Computed values

- F6 Mg1 V1 (No. 12): DFT-HSE06 calculated band-gap energy 3.3 eV
- Lu3 O1 (No. 193), on the lattice of Sc3O: SevenNet-0 (machine-learned potential) elastic constant C$_{44}$ 14.27 GPa, VRH Poisson's ratio 0.414, longitudinal wave velocity of the polycrystalline aggregate 4.076 km s⁻¹, aggregate shear-wave velocity V$_{S}$ 1.560 km s⁻¹, Θ$_{D}$ (elastic) 202.3 K
- TmTaC2 (Pnma): DFT-r2SCAN (remark: 4f moments left out) magnetic moment 0.0 Bohr magnetons per atom
- wurtsalt ZnZrN$_{2}$, zirconium interstitial (Zr$_\text{i}$), in equilibrium with the phases into which the crystal would decompose: r2SCAN with HSE06 band edges (remark: further charges may be stable) ΔE$_{f}$(q = 0) with the Fermi energy at the VBM 6.33 eV, ΔE$_{f}$(q = -1) with the Fermi energy at the VBM 8.82 eV
- junction between BaTiO$_{3}$ and LaGaO$_{3}$, strained to SrTiO$_{3}$ (001): a dielectric-dependent hybrid+SOC VBO (BaTiO$_{3}$ relative to LaGaO$_{3}$) 0.325 eV, calculated energy gap of BaTiO$_{3}$ 3.203 eV, calculated energy gap of LaGaO$_{3}$ 5.777 eV
- MoSi$_{2}$/InGaP$_{2}$(110) interface: r2SCAN with HSE06 band edges (remark: this method failed a lab check: a barrier's change between two contacts on one III–V crystal; this method failed a lab check: a barrier's change between two nitrides or other such compounds on Si or Ge) n-type Schottky barrier height 0.59 eV, p-type Schottky barrier height 1.14 eV
- Ge2 Ti1 Zr2 (No. 127): DFT-r2SCAN slope of ln(magnetic moment) vs. ln(volume) 1.63, inverse volume compressibility 133 GPa
- Nb6AlBi (P4/mmm): DFT-PBEsol calculated band-gap energy 0.0 eV
- sodium triselenide (Na$_{2}$Se$_{3}$) (No. 62), interstitial hydrogen (H$_\text{i}$): r2SCAN with HSE06 band edges zero-phonon energy for hole capture at a centre of charge 0 0.74 eV, d$_{FC}$ (hole capture, initial charge state 0) 0.58 eV, avg. phonon energy (h⁺ capture at q = 0) 14 meV, Huang–Rhys factor S (lower bound, hole capture, q = 0) 40.3, classical nonradiative hole-trapping barrier (defect charge 0 before capture) 0.01 eV
- Co5 Ge7 (No. 107): DFT-r2SCAN avg. Bader charge (Co) -0.25 e, avg. Bader charge (Ge) 0.18 e
- CdSe (P63mc): r2SCAN+rVV10 distance to the convex hull 0.0 meV atom⁻¹, cohesive energy 2.74 eV per atom, mass per unit volume 5.60 g/cm^3; vs observed: CdSe (hexagonal, P63mc): density = 5.67 g/cm³
- Mn1 Rb1 Se2 (No. 119): r2SCAN+rVV10 stiffness coefficient c$_{11}$ 52.2 GPa, stiffness coefficient c$_{12}$ 15.1 GPa, stiffness coefficient c$_{13}$ 28.8 GPa, stiffness coefficient c$_{33}$ 45.9 GPa, stiffness coefficient c$_{44}$ 21.8 GPa, stiffness coefficient c$_{66}$ 12.3 GPa
- Al1 Cs3 Ge2 O7 (No. 15): DFT-r2SCAN electron Fröhlich coupling constant 3.37, electron-polaron binding energy E$_{b}$ 116 meV, m*$_{pol}$ (electron) 0.88 m_e, effective longitudinal optical phonon frequency 33 meV
- Be2 Mg1 Te3 (No. 9), tellurium-site iodine (ITe), site 4a at 0.36 0.4 0.1: DFT-HSE06 (remark: further charges may be stable) (+/-) level relative to the valence band maximum 2.41 eV, (+/-) level's depth below the conduction band minimum 0.34 eV
- Fe1 Ga3 Pt4 (No. 146): DFT-r2SCAN mass per unit volume 14.67 g/cm^3, formation energy with respect to competing phases 63 meV atom⁻¹, cohesive energy 5.04 eV per atom, density of states at the Fermi level 0.20 per eV per atom
- Ca1 Co1 O1 S1 (No. 186), at 300 K: DFT-r2SCAN lattice thermal conductivity along the a axis within a single 100 nm grain 7.2 W/mK, κ$_{L}$ ∥ b (within one 100 nm grain) 7.2 W/mK, κ$_{L}$ ∥ c (within one 100 nm grain) 4.2 W/mK
- Ba6 Hf3 Mo1 O18 Ta1 Tc1 (No. 186): DFT-r2SCAN atomic volume 14 Å³ per atom
- Co1 Cr2 S3 Se1 (No. 44): DFT-r2SCAN electron effective mass m* 2.60 m_e
- B3 K1 O9 Sr4 (No. 40): DFT-r2SCAN E$_{f}$ -3.0 eV per atom
- Cl2 Po1 (No. 123), started as P4/mmm: PET-MAD-S 1.6 (machine-learned potential) minimum optical phonon frequency ω$_{min}$ at the Γ point (imaginary modes negative) 73.20 cm^-1
- Ba1 Na1 S3 Sb1 (No. 14), holes: r2SCAN+SOC absolute Seebeck coefficient S(T = 300 K) at doping level N = 1e+18 cm⁻³ 532 μV/K, absolute Seebeck coefficient S(T = 300 K) at doping level N = 1e+19 cm⁻³ 336 μV/K, absolute Seebeck coefficient S(T = 300 K) at doping level N = 1e+20 cm⁻³ 158 μV/K, absolute Seebeck coefficient S(T = 300 K) at doping level N = 1e+21 cm⁻³ 50 μV/K
- cubic double perovskite strontium aluminum tantalate, tantalum-site indium (InTa), 1 in 4: DFT-PBEsol (remark: doubtful: the moment doesn't fit the electron count, so bands are partly filled on this k-mesh) net spin magnetization integrated over the cell 1.231 Bohr magnetons, maximum atom-resolved spin moment 0.077 Bohr magnetons
- Cl2 Nb1 Se2 (No. 2), two-dimensional (2D) nanosheet, 2 layers: rVV10 energy of cleavage 0.3 J m⁻²
- α-quartz silica, magnesium–zirconium complex (MgSi–ZrSi): DFT-r2SCAN metastable (-/2-) level relative to the valence band maximum 2.71 eV
- Ni1 Pt5 Sb1 (No. 123): DFT-r2SCAN unscreened plasma frequency 4.04 eV, rms Fermi velocity ⟨v_F²⟩^(1/2) 4.15 ×10⁵ m/s, interconnect figure of merit ρλ 14.5 ×10⁻¹⁶ Ω m², ω$_{p}$,min 4.03 eV, largest intraband plasma frequency 4.06 eV, best-axis ρλ 14.3 ×10⁻¹⁶ Ω m²
- Fe2 Ni1 Pt1 (No. 139): DFT-r2SCAN bulk modulus B$_{0}$ 200 GPa
- Ba1 Mo1 O3 (No. 20): r2SCAN+U Bader volume averaged over Ba sites 22.6 Å³, Bader volume averaged over Mo sites 10.2 Å³, Bader volume averaged over O sites 13.1 Å³
- Ca1 O6 Ra1 Se1 Sr1 (No. 216): r2SCAN shifted to the HSE06 gap zero-frequency electronic refractive index 1.90, high-frequency dielectric constant 3.61, n(589 nm) 1.93, V$_{d}$ 48, direct absorption onset at α = 1 μm⁻¹ 4.86 eV, calculated excess of the optical onset over the energy gap 0.62 eV
- Ge1 Sc1 Zr1 (No. 129): DFT-r2SCAN reflectance dip wavelength 700 nm, dip reflectance 45 %
- calcite (calcium carbonate): DFT-r2SCAN Ca-projected mean phonon frequency 215 cm^-1, C-projected mean phonon frequency 1010 cm^-1, O-projected mean phonon frequency 497 cm^-1
- As1 La1 O1 Pd1 (No. 129): DFT-r2SCAN (remark: metallic, and in good metals electrons carry most of the heat) Pugh's ductility index (B/G) 2.29, longitudinal wave velocity 4.38 km s⁻¹, transverse wave speed c$_{T}$ 2.30 km s⁻¹, average sound speed v$_{avg}$ 2.58 km s⁻¹, Debye temperature 289 K, minimum phonon thermal conductivity 0.71 W/mK
- Rb2RhCl6 (Fm-3m): r2SCAN+rVV10 D(E$_{F}$) 0.74 per eV per atom